First-principles data

| Compound | Space group | Functional | Result |
|---|---|---|---|
| C4H3KN2O4 | C2/c, no. 15 | r2SCAN+rVV10 | nitrogen 2p occupation number per atom 2.7; VBM-referenced center of mass of the occupied N 2p partial DOS -5.57 eV; hydrogen 1s occupation number per atom 0.7; VBM-referenced center of mass of the occupied H 1s partial DOS -4.84 eV |
| C12H17N3O2S | Pc, no. 7 | r2SCAN+rVV10 | carbon 2p occupation number per atom 2.8; VBM-referenced center of mass of the occupied C 2p partial DOS -5.09 eV; hydrogen 1s occupation number per atom 0.6; VBM-referenced center of mass of the occupied H 1s partial DOS -5.62 eV; oxygen 2p occupation number per atom 4.4; VBM-referenced center of mass of the occupied O 2p partial DOS -4.69 eV |
| CsMgPO4 (cesium magnesium phosphate) | Pnma, no. 62 | r²SCAN | cesium 5p occupation number per atom 6.0; VBM-referenced center of mass of the occupied Cs 5p partial DOS -6.45 eV; phosphorus 3p occupation number per atom 1.0; VBM-referenced center of mass of the occupied P 3p partial DOS -4.64 eV; oxygen 2p occupation number per atom 5.2; VBM-referenced center of mass of the occupied O 2p partial DOS -2.35 eV |
| Y2TiMoO8 | I-4 | r²SCAN | yttrium 4d occupation number per atom 1.1; VBM-referenced center of mass of the occupied Y 4d partial DOS -2.92 eV; titanium 3d occupation number per atom 2.0; VBM-referenced center of mass of the occupied Ti 3d partial DOS -2.20 eV; molybdenum 4d occupation number per atom 3.3; VBM-referenced center of mass of the occupied Mo 4d partial DOS -4.98 eV |
| Rb7EuFe6O2(PO4)8 | P-1 | r2SCAN+U | iron 3d occupation number per atom 5.6; VBM-referenced center of mass of the occupied Fe 3d partial DOS -5.63 eV; phosphorus 3p occupation number per atom 1.0; VBM-referenced center of mass of the occupied P 3p partial DOS -5.23 eV; oxygen 2p occupation number per atom 5.1; VBM-referenced center of mass of the occupied O 2p partial DOS -2.96 eV |
| CoGeTe | Pbca | r²SCAN | tellurium 5s occupation number per atom 1.8; VBM-referenced center of mass of the occupied Te 5s partial DOS -11.68 eV; tellurium 5p occupation number per atom 4.1; VBM-referenced center of mass of the occupied Te 5p partial DOS -3.58 eV |
| LaAs3O9 | Cmcm, no. 63 | r²SCAN | arsenic 4p occupation number per atom 1.2; VBM-referenced center of mass of the occupied As 4p partial DOS -6.24 eV; oxygen 2p occupation number per atom 4.9; VBM-referenced center of mass of the occupied O 2p partial DOS -3.05 eV |
| Ba3Bi2O6 | I4/mmm | r²SCAN | barium 5p occupation number per atom 5.9; VBM-referenced center of mass of the occupied Ba 5p partial DOS -13.74 eV; bismuth 6s occupation number per atom 1.6; VBM-referenced center of mass of the occupied Bi 6s partial DOS -9.74 eV; bismuth 6p occupation number per atom 1.5; VBM-referenced center of mass of the occupied Bi 6p partial DOS -5.15 eV |
| Ta3Nb2B6 | Cmmm | r²SCAN | tantalum 5d occupation number per atom 3.9; centroid of the occupied Ta 5d PDOS (E_F = 0) -3.86 eV; niobium 4d occupation number per atom 4.2; centroid of the occupied Nb 4d PDOS (E_F = 0) -3.54 eV; boron 2p occupation number per atom 2.5; centroid of the occupied B 2p PDOS (E_F = 0) -5.34 eV |
| Rb2YbNb2O7 | I4/mmm, no. 139 | r²SCAN | niobium 4d occupation number per atom 2.6; centroid of the occupied Nb 4d PDOS (E_F = 0) -6.25 eV; oxygen 2p occupation number per atom 4.9; centroid of the occupied O 2p PDOS (E_F = 0) -4.86 eV |
| CaNb6Sn6 | P6/mmm, no. 191 | r²SCAN | niobium 4d occupation number per atom 4.4; centroid of the occupied Nb 4d PDOS (E_F = 0) -1.91 eV; tin 5s occupation number per atom 1.4; centroid of the occupied Sn 5s PDOS (E_F = 0) -7.60 eV; tin 5p occupation number per atom 2.8; centroid of the occupied Sn 5p PDOS (E_F = 0) -2.58 eV |
| K3MgPu2O9 | Cm, no. 8 | r2SCAN+U | oxygen 2p occupation number per atom 4.7; VBM-referenced center of mass of the occupied O 2p partial DOS -2.60 eV |
| Ti2ZnB2 | Cmmm | r²SCAN | titanium 3d occupation number per atom 3.0; centroid of the occupied Ti 3d PDOS (E_F = 0) -2.05 eV; zinc 3d occupation number per atom 9.9; centroid of the occupied Zn 3d PDOS (E_F = 0) -7.33 eV; boron 2p occupation number per atom 2.7; centroid of the occupied B 2p PDOS (E_F = 0) -4.09 eV |
| Sc3Ag4Ge4 | Immm, no. 71 | r²SCAN | germanium 4p occupation number per atom 3.4; centroid of the occupied Ge 4p PDOS (E_F = 0) -3.17 eV |
| Ba3La3YTe8 | R-3m | r2SCAN+rVV10 | tellurium 5s occupation number per atom 1.7; centroid of the occupied Te 5s PDOS (E_F = 0) -11.73 eV; tellurium 5p occupation number per atom 4.8; centroid of the occupied Te 5p PDOS (E_F = 0) -3.42 eV |
| La6Fe9Al4As | I4/mcm, no. 140 | r²SCAN | aluminum 3p occupation number per atom 2.4; centroid of the occupied Al 3p PDOS (E_F = 0) -2.64 eV; arsenic 4s occupation number per atom 1.6; centroid of the occupied As 4s PDOS (E_F = 0) -10.74 eV; arsenic 4p occupation number per atom 3.8; centroid of the occupied As 4p PDOS (E_F = 0) -2.88 eV |
| Hf4IrPd3 | Pm, no. 6 | r²SCAN | hafnium 5d occupation number per atom 2.9; centroid of the occupied Hf 5d PDOS (E_F = 0) -2.68 eV; iridium 5d occupation number per atom 7.9; centroid of the occupied Ir 5d PDOS (E_F = 0) -3.34 eV; palladium 4d occupation number per atom 9.1; centroid of the occupied Pd 4d PDOS (E_F = 0) -4.10 eV |
| BiGeTe3 | P2_1/m, no. 11 | r2SCAN+rVV10 | tellurium 5s occupation number per atom 1.8; centroid of the occupied Te 5s PDOS (E_F = 0) -10.85 eV; tellurium 5p occupation number per atom 4.2; centroid of the occupied Te 5p PDOS (E_F = 0) -2.37 eV |
| AgPb2IrO6 | R3, no. 146 | r²SCAN | silver 4d occupation number per atom 9.8; centroid of the occupied Ag 4d PDOS (E_F = 0) -2.59 eV; lead 6s occupation number per atom 1.6; centroid of the occupied Pb 6s PDOS (E_F = 0) -6.61 eV; lead 6p occupation number per atom 0.9; centroid of the occupied Pb 6p PDOS (E_F = 0) -4.34 eV |
| LiGe2O2(AsO4) | C2/c | r²SCAN | germanium 4s occupation number per atom 0.5; VBM-referenced center of mass of the occupied Ge 4s partial DOS -8.40 eV; germanium 4p occupation number per atom 1.0; VBM-referenced center of mass of the occupied Ge 4p partial DOS -5.25 eV; arsenic 4s occupation number per atom 1.5; VBM-referenced center of mass of the occupied As 4s partial DOS -7.16 eV |
| K3HgZn2F9 | P-3m1, no. 164 | r²SCAN | fluorine 2p occupation number per atom 5.8; VBM-referenced center of mass of the occupied F 2p partial DOS -2.90 eV |
| NdGa2Al2 | I4/mmm, no. 139 | r²SCAN | aluminum 3p occupation number per atom 2.0; centroid of the occupied Al 3p PDOS (E_F = 0) -4.30 eV |
| Li2CO3 (lithium carbonate) | P6_3/mcm, no. 193 | r²SCAN | carbon 2p occupation number per atom 1.4; VBM-referenced center of mass of the occupied C 2p partial DOS -6.34 eV; oxygen 2p occupation number per atom 4.9; VBM-referenced center of mass of the occupied O 2p partial DOS -3.37 eV |
| BaRhIrZn | R3m | r²SCAN | barium 5p occupation number per atom 6.0; centroid of the occupied Ba 5p PDOS (E_F = 0) -13.79 eV; rhodium 4d occupation number per atom 8.5; centroid of the occupied Rh 4d PDOS (E_F = 0) -2.62 eV; iridium 5d occupation number per atom 8.3; centroid of the occupied Ir 5d PDOS (E_F = 0) -2.47 eV |
| tetragonal dimanganese boride | - | r²SCAN | manganese 3d occupation number per atom 5.8; centroid of the occupied Mn 3d PDOS (E_F = 0) -2.63 eV; boron 2p occupation number per atom 2.7; centroid of the occupied B 2p PDOS (E_F = 0) -4.69 eV |
| Ru4PdGa5 | P4/mmm | r²SCAN | gallium 4p occupation number per atom 2.0; centroid of the occupied Ga 4p PDOS (E_F = 0) -4.13 eV |
| K3Ba2CeO6 | C2/m, no. 12 | r²SCAN | cerium 4f occupation number per atom 0.9; centroid of the occupied Ce 4f PDOS (E_F = 0) -0.57 eV; oxygen 2p occupation number per atom 5.0; centroid of the occupied O 2p PDOS (E_F = 0) -0.92 eV |
| YPd4In | F-43m | r²SCAN | yttrium 4d occupation number per atom 2.0; centroid of the occupied Y 4d PDOS (E_F = 0) -2.85 eV; palladium 4d occupation number per atom 9.3; centroid of the occupied Pd 4d PDOS (E_F = 0) -3.06 eV; indium 5s occupation number per atom 1.2; centroid of the occupied In 5s PDOS (E_F = 0) -5.75 eV |
| La3Mg5 | Cmmm, no. 65 | r²SCAN | lanthanum 5d occupation number per atom 3.0; centroid of the occupied La 5d PDOS (E_F = 0) -1.11 eV; lanthanum 4f occupation number per atom 0.1; centroid of the occupied La 4f PDOS (E_F = 0) -0.64 eV |
| Cr2AsN | Pmmn | r²SCAN | nitrogen 2p occupation number per atom 4.2; centroid of the occupied N 2p PDOS (E_F = 0) -5.19 eV |
| Tl2Pb3Br8 | C2/m, no. 12 | r2SCAN+rVV10 | thallium 6s occupation number per atom 2.0; VBM-referenced center of mass of the occupied Tl 6s partial DOS -3.58 eV; thallium 6p occupation number per atom 0.8; lead 6s occupation number per atom 2.0; VBM-referenced center of mass of the occupied Pb 6s partial DOS -6.57 eV; lead 6p occupation number per atom 1.4 |
| Y3Ru2Ga3 | Cmcm | r²SCAN | gallium 4p occupation number per atom 2.3; centroid of the occupied Ga 4p PDOS (E_F = 0) -2.39 eV |